Computed values

With DFT-r2SCAN, we obtain for MnGe4Se5 (I4) (remark: doubtful) a me* of 0.16 m_e.
With DFT-r2SCAN, we obtain for FrTmO2 (P63/mmc) a me* of 0.40 m_e.
Calculations on SrS3 (Aea2) (+1.2% biaxial strain in the (001) plane) with vdW-DF3-opt1 (remark: doubtful: the result may have an error that comes from the set-up or the analysis) yield a me* of 0.83 m_e.
With r²SCAN+rVV10, we obtain for Hg3ZnCl8 (R-3m) a me* of 0.40 m_e.